LiScF$_{4}$ (space group R$\bar{3}$m)
functional: SevenNet-l3i5 (machine-learned potential)
conventional cell volume (hexagonal axes, 18 atoms): 206.0 Å³

ErNiGe$_{3}$ (space group Cmmm)
functional: DFT (r2SCAN)
conventional cell volume: 350.8 Å³
number of atoms in the cell: 20

HfZrWN$_{3}$ (space group P3m1)
functional: SevenNet-l3i5 (machine-learned potential)
conventional cell volume (6 atoms): 68.84 Å³
volume per atom: 11.47 Å³

Zr2PdPt3Al2 (space group P3m1)
functional: MACE-MPA-0 (machine-learned potential)
conventional cell volume (8 atoms): 139.5 Å³

TaNb$_{2}$Re (space group Immm)
functional: DFT (r2SCAN)
conventional cell volume (8 atoms): 136.0 Å³

antifluorite Rb2Se (space group Fm-3m)
functional: DFT (r2SCAN)
conventional cell volume (12 atoms): 521.4 Å³

Ga2Al3O8 (space group C2/m)
functional: optPBE-vdW
conventional cell volume: 262.5 Å³
number of formula units Z: 2
volume per atom: 10.10 Å³

Ta$_{2}$CN (space group P4/mmm)
functional: DFT (r2SCAN)
conventional cell volume (4 atoms): 43.44 Å³